Simulation summary

When TlCuThSe3 (thallium copper thorium selenide) (Cmcm, no. 63) is calculated with r2SCAN+rVV10, the stiffness matrix element C11 is 86.9 GPa, the stiffness matrix element C12 is 26.9 GPa, the stiffness matrix element C13 is 17.7 GPa, the stiffness matrix element C22 is 40.3 GPa, the stiffness matrix element C23 is 23.2 GPa and the stiffness matrix element C33 is 107 GPa. When C15H9N3O2 (P-1, no. 2) is calculated with r2SCAN+rVV10, the stiffness matrix element C44 is 10.8 GPa, the stiffness matrix element C55 is 5.4 GPa, the stiffness matrix element C66 is 4.8 GPa, the stiffness matrix element C14 is 0.4 GPa, the stiffness matrix element C15 is 1.3 GPa and the stiffness matrix element C16 is -0.1 GPa. We ran DFT (r2SCAN) on MgHf5N6 (magnesium hafnium nitride) (C2/m, no. 12) and found that its stiffness matrix element C44 is 193 GPa, its stiffness matrix element C55 is 196 GPa, its stiffness matrix element C66 is 179 GPa, its stiffness matrix element C15 is -26.8 GPa, its stiffness matrix element C25 is 28.7 GPa and its stiffness matrix element C35 is -0.6 GPa. When DyNi4P2 (dysprosium nickel phosphide) (P42/mnm, no. 136) is calculated with DFT (r2SCAN), the stiffness matrix element C11 is 265 GPa, the stiffness matrix element C12 is 132 GPa, the stiffness matrix element C13 is 144 GPa, the stiffness matrix element C33 is 292 GPa, the stiffness matrix element C44 is 102 GPa and the stiffness matrix element C66 is 95.8 GPa. We ran DFT (r2SCAN) on Ca2GdO3 (calcium gadolinium oxide) (P-3m1, no. 164) and found that its stiffness matrix element C11 is 232 GPa, its stiffness matrix element C12 is 69.9 GPa, its stiffness matrix element C13 is 80.8 GPa, its stiffness matrix element C33 is 230 GPa, its stiffness matrix element C44 is 92.7 GPa and its stiffness matrix element C14 is 14.7 GPa. We ran DFT (r2SCAN) on Sr6Al7O16 (I-43d) and found that its stiffness matrix element C11 is 175 GPa, its stiffness matrix element C12 is 62.6 GPa and its stiffness matrix element C44 is 46.4 GPa. We ran r2SCAN+rVV10 on C12H14AgN3O3S (Pc, no. 7) and found that its stiffness matrix element C46 is 3.1 GPa. When Sr2MnRh3Ge4 (P-4m2) is calculated with DFT (r2SCAN), the stiffness matrix element C11 is 132 GPa, the stiffness matrix element C12 is 65.4 GPa, the stiffness matrix element C13 is 86.8 GPa, the stiffness matrix element C33 is 127 GPa, the stiffness matrix element C44 is 48.7 GPa and the stiffness matrix element C66 is 17.5 GPa. We ran r2SCAN+rVV10 on BaAg2Te2 (barium silver telluride) (P-3m1, no. 164) (remark: elastically unstable) and found that its stiffness matrix element C11 is 68.6 GPa, its stiffness matrix element C12 is 34.8 GPa, its stiffness matrix element C13 is 30.3 GPa, its stiffness matrix element C33 is 67.3 GPa, its stiffness matrix element C44 is -16.2 GPa and its stiffness matrix element C14 is -5.2 GPa. When the Sc-Mg-Au compound Sc2Mg2Au3 (R-3m, no. 166) is calculated with DFT (r2SCAN), the stiffness matrix element C11 is 122 GPa, the stiffness matrix element C12 is 68.3 GPa, the stiffness matrix element C13 is 47.9 GPa, the stiffness matrix element C33 is 128 GPa, the stiffness matrix element C44 is 29.8 GPa and the stiffness matrix element C14 is -1.6 GPa. When Mg5Ni3O8 (magnesium nickel oxide) (R-3m, no. 166) is calculated with r2SCAN+U, the stiffness matrix element C11 is 355 GPa, the stiffness matrix element C12 is 101 GPa, the stiffness matrix element C13 is 96.2 GPa, the stiffness matrix element C33 is 352 GPa, the stiffness matrix element C44 is 122 GPa and the stiffness matrix element C14 is 6.4 GPa. We ran DFT (r2SCAN) on the Nb-W-Ir compound Nb6WIr (Amm2, no. 38) and found that its stiffness matrix element C11 is 318 GPa, its stiffness matrix element C12 is 146 GPa, its stiffness matrix element C13 is 196 GPa, its stiffness matrix element C22 is 365 GPa, its stiffness matrix element C23 is 141 GPa and its stiffness matrix element C33 is 325 GPa. When MgAs4 (magnesium arsenide) (P21/c, no. 14) is calculated with DFT (r2SCAN), the stiffness matrix element C44 is 38.5 GPa, the stiffness matrix element C55 is 26.9 GPa, the stiffness matrix element C66 is 39.8 GPa, the stiffness matrix element C15 is -4.4 GPa, the stiffness matrix element C25 is 1.7 GPa and the stiffness matrix element C35 is -8.5 GPa. When C6H6N2O4 (Pc, no. 7) is calculated with r2SCAN+rVV10, the stiffness matrix element C44 is 10.9 GPa, the stiffness matrix element C55 is 9.4 GPa, the stiffness matrix element C66 is 11.4 GPa, the stiffness matrix element C15 is -2.0 GPa, the stiffness matrix element C25 is 1.9 GPa and the stiffness matrix element C35 is 0.8 GPa. We ran DFT (r2SCAN) on the Mn-Fe-Al compound MnFe5Al6 (Cmmm, no. 65) and found that its stiffness matrix element C11 is 172 GPa, its stiffness matrix element C12 is 140 GPa, its stiffness matrix element C13 is 96.9 GPa, its stiffness matrix element C22 is 179 GPa, its stiffness matrix element C23 is 94.3 GPa and its stiffness matrix element C33 is 187 GPa. We ran DFT (r2SCAN) on La2Mg4AgAu (Amm2) and found that its stiffness matrix element C11 is 68.4 GPa, its stiffness matrix element C12 is 42.6 GPa, its stiffness matrix element C13 is 30.8 GPa, its stiffness matrix element C22 is 76.9 GPa, its stiffness matrix element C23 is 43.6 GPa and its stiffness matrix element C33 is 88.9 GPa. When Zr3Pd4Bi2Sb2 (I-42m) is calculated with DFT (r2SCAN), the stiffness matrix element C11 is 150 GPa, the stiffness matrix element C12 is 83.9 GPa, the stiffness matrix element C13 is 83.2 GPa, the stiffness matrix element C33 is 151 GPa, the stiffness matrix element C44 is 47.0 GPa and the stiffness matrix element C66 is 52.9 GPa. When the Sc-Mg-Ir compound Sc5MgIr4 (P4/mmm, no. 123) is calculated with DFT (r2SCAN), the stiffness matrix element C11 is 182 GPa, the stiffness matrix element C12 is 108 GPa, the stiffness matrix element C13 is 88.4 GPa, the stiffness matrix element C33 is 97.4 GPa, the stiffness matrix element C44 is 78.7 GPa and the stiffness matrix element C66 is 65.2 GPa. When YAl2Si2 (P-3m1) is calculated with DFT (r2SCAN), the stiffness matrix element C11 is 139 GPa, the stiffness matrix element C12 is 52.1 GPa, the stiffness matrix element C13 is 56.4 GPa, the stiffness matrix element C33 is 140 GPa, the stiffness matrix element C44 is 58.2 GPa and the stiffness matrix element C14 is 16.2 GPa. When LaCuSeS (P21/c) is calculated with DFT (r2SCAN), the stiffness matrix element C46 is -2.7 GPa. When CaLaMo2O8 (calcium lanthanum molybdenum oxide) (I-4, no. 82) is calculated with r2SCAN+U, the stiffness matrix element C16 is 28.4 GPa. When NbO2 (niobium oxide) (C2/m, no. 12) is calculated with DFT (r2SCAN), the stiffness matrix element C11 is 331 GPa, the stiffness matrix element C12 is 159 GPa, the stiffness matrix element C13 is 111 GPa, the stiffness matrix element C22 is 308 GPa, the stiffness matrix element C23 is 103 GPa and the stiffness matrix element C33 is 269 GPa. We ran r2SCAN+rVV10 on La6Si2Te3Se (C2/m, no. 12) and found that its stiffness matrix element C44 is 63.6 GPa, its stiffness matrix element C55 is 28.7 GPa, its stiffness matrix element C66 is 23.9 GPa, its stiffness matrix element C15 is 18.0 GPa, its stiffness matrix element C25 is -10.5 GPa and its stiffness matrix element C35 is -8.8 GPa. When Ta6W2Mo (C2/m) is calculated with DFT (r2SCAN), the stiffness matrix element C46 is -5.3 GPa. When ordered Hg0.5Cd0.5Se (Pmn21, no. 31) is calculated with r2SCAN+rVV10, the stiffness matrix element C11 is 77.2 GPa, the stiffness matrix element C12 is 35.4 GPa, the stiffness matrix element C13 is 49.2 GPa, the stiffness matrix element C22 is 75.9 GPa, the stiffness matrix element C23 is 48.5 GPa and the stiffness matrix element C33 is 63.2 GPa. When BaBSe3 (C2/m, no. 12) is calculated with r2SCAN+rVV10, the stiffness matrix element C44 is 6.8 GPa, the stiffness matrix element C55 is 7.8 GPa, the stiffness matrix element C66 is 11.3 GPa, the stiffness matrix element C15 is -7.5 GPa, the stiffness matrix element C25 is -7.4 GPa and the stiffness matrix element C35 is -1.8 GPa. We ran DFT (r2SCAN) on Ni6AlB2 (nickel aluminum boride) (Immm, no. 71) and found that its stiffness matrix element C44 is 87.1 GPa, its stiffness matrix element C55 is 87.9 GPa and its stiffness matrix element C66 is 129 GPa. We ran DFT (r2SCAN) on the Sr-Ca-Cu-Ga compound SrCaCuGa (Amm2, no. 38) and found that its stiffness matrix element C44 is 25.3 GPa, its stiffness matrix element C55 is 12.5 GPa and its stiffness matrix element C66 is 12.7 GPa. When tetragonal NbO(PO4) is calculated with DFT (r2SCAN), the stiffness matrix element C11 is 213 GPa, the stiffness matrix element C12 is -35.5 GPa, the stiffness matrix element C13 is 23.3 GPa, the stiffness matrix element C33 is 105 GPa, the stiffness matrix element C44 is 42.6 GPa and the stiffness matrix element C66 is 63.2 GPa. We ran r2SCAN+rVV10 on C9H13NOS2 (P21/m, no. 11) and found that its stiffness matrix element C44 is 3.4 GPa, its stiffness matrix element C55 is 6.3 GPa, its stiffness matrix element C66 is 4.8 GPa, its stiffness matrix element C15 is -1.8 GPa, its stiffness matrix element C25 is -0.1 GPa and its stiffness matrix element C35 is 0.9 GPa. When Rb4P2S6·6H2O (P21/c, no. 14) is calculated with DFT (r2SCAN), the stiffness matrix element C11 is 34.7 GPa, the stiffness matrix element C12 is 11.0 GPa, the stiffness matrix element C13 is 11.6 GPa, the stiffness matrix element C22 is 27.1 GPa, the stiffness matrix element C23 is 9.5 GPa and the stiffness matrix element C33 is 29.8 GPa. We ran DFT (r2SCAN) on YMgRhIn3 (Pmma) and found that its stiffness matrix element C11 is 105 GPa, its stiffness matrix element C12 is 73.3 GPa, its stiffness matrix element C13 is 53.0 GPa, its stiffness matrix element C22 is 109 GPa, its stiffness matrix element C23 is 60.5 GPa and its stiffness matrix element C33 is 141 GPa.